According to r²SCAN, Hf2ZrMo (P4/mmm) has a states at the Fermi level of 1.49 per eV per atom.

According to r2SCAN+U, Mn(BF4)F (C2/c) has an energy above hull of 15 meV/atom and a density of 2.91 g/cm³.

At the r²SCAN level, Ba2Co2P2N (C2/m) shows a net magnetic moment of 0.00 μB/atom.

According to r²SCAN, CoTeS2 (R-3m) (remark: elastically unstable) has an elastic constant (C11) of 130 GPa, an elastic constant (C12) of 97.9 GPa, an elastic constant (C13) of 41.3 GPa, an elastic constant (C33) of 234 GPa, an elastic constant (C44) of -1.6 GPa and an elastic constant (C14) of 5.9 GPa.

According to r2SCAN with HSE06 band edges, a Cl_S center in arsenopyrite (iron arsenide sulfide) (at the chemical potential limit most favorable to the defect) has a formation energy with Fermi level at valence band top (charge +1) of 1.08 eV, a formation energy with Fermi level at valence band top (charge 0) of 1.76 eV and a formation energy with Fermi level at valence band top (charge -1) of 3.05 eV.

According to r²SCAN, YNi3AuB (P6/mmm) has an elastic constant (C11) of 266 GPa, an elastic constant (C12) of 124 GPa, an elastic constant (C13) of 96.3 GPa, an elastic constant (C33) of 305 GPa and an elastic constant (C44) of 41.0 GPa.

According to r²SCAN, Fe2Ni9Al (P4/mmm) has a colour CIELAB (L*) of 86, a colour CIELAB (a*) of -1, a colour CIELAB (b*) of 4 and a colour CIELAB (C*) of 4.

According to r²SCAN, T2 phase W5SiB2 has a bulk modulus of 323 GPa.

At the r2SCAN with HSE06 band edges level, a Ti_Mg center in geikielite (magnesium titanium trioxide) (remark: further charges may be stable) shows an emission width at 300 K (hole capture at charge +1) of 0.59 eV.

According to PBEsol+D3(BJ), C2H8CdI2N4Te2 (P21/c) (remark: doubtful: it includes the strain energy of another functional's geometry) has a formation energy of -0.30 eV/atom.

According to r²SCAN, Sr3Pt7In2 (R-3m) has an electrons per atom (filled shells, Pt 5d) of 9.2, a band centre from the Fermi level (filled shells, Pt 5d) of -3.09 eV, an electrons per atom (filled shells, In 5s) of 1.2, a band centre from the Fermi level (filled shells, In 5s) of -6.42 eV, an electrons per atom (filled shells, In 5p) of 2.3 and a band centre from the Fermi level (filled shells, In 5p) of -3.94 eV.

At the r²SCAN level, La5Ni2Si (I4/mcm) shows a colour CIELAB (L*) of 81, a colour CIELAB (a*) of -1, a colour CIELAB (b*) of 1 and a colour CIELAB (C*) of 1.

At the r²SCAN level, GaAl3As2Sb2 (Cm) shows a mean distance from Sb to its 4 nearest neighbours of 2.621 Å.

At the r²SCAN level, Nb2CrMn3 (R-3m) shows a quadrupole coupling size (Cr) of 6.08 MHz, a highest NQR line (Cr) of 3.04 MHz, a field gradient Vzz (Mn) of -2.70 ×10²¹ V/m², a field gradient's asymmetry (Mn) of 0.18, a quadrupole coupling size (Mn) of 21.6 MHz and a highest NQR line (Mn) of 6.43 MHz.

At the r2SCAN+rVV10 level, BaSrCa2S4 (Imma) shows a hole mass (along b) of 0.76 m_e, a hole mass (along a) of 0.88 m_e and a hole mass (along c) of 1.2 m_e.

At the PBEsol level, Sr3As2 (Immm) shows a volume of 38.9 Å³/atom.

At the r2SCAN+rVV10 level, Im-3m K(100) on P212121 GeF2(100) (remark: this method failed a lab check: work of separation) shows a work of separation of 1.91 J/m².

According to HSE06, ordered Cs1.5Li1.5Sb (R-3m) has a lowest optical phonon at the zone centre (negative if imaginary) of 30.11 cm⁻¹.

According to HSE06, the (11-20) surface of Cd4Te3Se (R3m) (ending in Cd4Te3Se over Cd4Te3Se, from the bulk band edges) has a surface ionization energy of 5.71 eV.

According to SG4, the (110) surface of NbRuNiAl (F-43m) (4.3 Å film) has a density of states within about 0.2 eV of the Fermi level of 1.059 states/eV per atom.

According to HSE06, Ca3PtP2 (Pnma) has a computed least direct gap of 0.46 eV.

According to r2SCAN+rVV10 with HSE06 band edges, a V_In center in HgIn4As4Se (R3m) (3a site (0, 0, 0.6), most favorable growth conditions for the defect) has a formation energy with Fermi level in mid gap of 2.24 eV.

At the r²SCAN level, LaOsGe3 (I4mm) shows a lattice constant a of 4.452 Å and a lattice constant c of 10.18 Å.

At the r2SCAN+rVV10 level, RbKNaBi (P63mc) shows a mean Bader basin volume (Rb) of 34.5 Å³, a mean Bader basin volume (K) of 27.2 Å³, a mean Bader basin volume (Na) of 14.8 Å³ and a mean Bader basin volume (Bi) of 85.4 Å³.

According to HSE06, Sr3Ga2SnSi (Imm2) (remark: without LO-TO splitting) has a highest zone-center phonon frequency of 274 cm-1.

According to r2SCAN+rVV10 with HSE06 band edges, Sn vacancy in Sn2TeS3 (C2/m) (site 4i at 0.25 0 0.5, in the growth that favours it most) has a formation energy with Fermi level at valence band top (charge +4) of 1.36 eV, a formation energy with Fermi level at valence band top (charge +3) of 1.27 eV, a formation energy with Fermi level at valence band top (charge +2) of 0.49 eV, a formation energy with Fermi level at valence band top (charge +1) of 1.09 eV, a formation energy with Fermi level at valence band top (charge 0) of 2.04 eV and a formation energy with Fermi level at valence band top (charge -1) of 3.36 eV.

At the PBEsol level, Sc6BC (P2/m) ((1,1) superlattice) shows a density of 3.068 g/cm³, a mean distance to the nearest neighbour of 2.505 Å, a lattice constant a of 5.971 Å, a lattice constant b of 3.214 Å, a lattice constant c of 8.382 Å and a β of the conventional cell of 100.2 °.

At the r²SCAN level, Mg5Ag6In (Immm) shows a bulk modulus of 74 GPa.

At the r2SCAN+SOC level, p-type conduction in NaCuTe (P4/nmm) shows a Seebeck coefficient at 300 K (doping 1e+18 per cm³) of 412 μV/K, a Seebeck coefficient at 300 K (doping 1e+19 per cm³) of 229 μV/K, a Seebeck coefficient at 300 K (doping 1e+20 per cm³) of 114 μV/K and a Seebeck coefficient at 300 K (doping 1e+21 per cm³) of 48 μV/K.

At the r2SCAN+rVV10 level, Tl2YScS4 (P2/m) shows an energy above hull of 13 meV/atom, a cohesive energy of 4.86 eV/atom, a density of 5.73 g/cm³ and a formation energy with spin-orbit coupling of -1.621 eV/atom.

According to r2SCAN+rVV10, BeSe (110)/InGaN2 (010) [wurtzite (10-10)] has a work of separation of 1.08 J/m², a shortest distance across of 1.58 Å and an interface dipole of 0.922 eV.

At the HISS level, InAlAsSb (R3m) shows a computed smallest direct gap of 0.693 eV.